Simulation summary

a dielectric-dependent hybrid + spin-orbit coupling run on junction between BaGe0.25Hf0.75O3 and lead hafnate, pseudomorphic on PbHfO3(001) (remark: this method failed a lab check: barrier for electrons) finished: CBM of the second layer relative to the first layer = -1.281 eV
r2SCAN+rVV10 run on Pmn21 Cu2MgSiSe4(110) on Cmcm InPO4(010) finished: ideal work of separation (W_sep) = 0.61 J m⁻², closest atomic contact across the interface = 1.94 Å, interface dipole (ID) = -1.39 eV
r2SCAN+SOC run on HfInPd2 in #123, uniaxial strain ∥ [100]: +1.5% finished: average volume per atom = 18.1 A^3/atom
r2SCAN+rVV10 run on Fm-3m calcium fluoride (110)/Fd-3m germanium (110) stack, coincidence cell 2 finished: ideal work of separation (W_sep) = 0.622 J m⁻², closest atomic contact across the interface = 2.04 Å, interface dipole (ID) = -2.52 eV
r2SCAN+D3(BJ)-ATM run on TeSeO6 in R-3, +2.4% uniaxial strain along [0001] (remark: without LO-TO splitting) finished: top zone-centre optical mode = 781 cm^-1
DFT (r2SCAN) run on AuGa2Zn8 in #12 finished: lightness (L*) = 90, CIELAB red-green coordinate a* = 0.00, b* = -2, C* value in CIELAB color space = 2
DFT (r2SCAN) run on cubic perovskite cesium cadmium fluoride, temperature: 300 K finished: frequency at 50% cumulative lattice thermal conductivity = 75 cm^-1, frequency at 90% cumulative lattice thermal conductivity = 167 cm^-1
r2SCAN0 run on LiZnP in P4/nmm finished: calculated minimum direct band gap = 3.015 eV
hybrid DFT (HSE06) run on LuS3Sc2 in #164 finished: lowest zone-center optical phonon frequency (negative if imaginary) = 111.1 cm^-1
DFT (r2SCAN) run on Pd2Au3Cu in C2/m, Co substituting for Pd (site 1 of 3), 1 in 12 (remark: doubtful) finished: total magnetic moment per cell = 2.877 Bohr magnetons, maximum atom-resolved spin moment = 2.420 Bohr magnetons
r2SCAN+U run on CoNa3O8Sc3 in #166 finished: average volume per atom = 11.9 A^3/atom
r2SCAN shifted to the HSE06 gap run on K3Cu2O4 in Cmcm finished: refractive index in the long-wavelength limit = 1.90, electronic part of the relative permittivity (ε_el) = 3.60, refractive index n (λ = 589 nm) = 2.09, optical anisotropy Δn in the long-wavelength limit = 0.403, refractive-index anisotropy at 589 nm = 0.759, energy at which direct absorption first reaches 1 per micrometre = 2.19 eV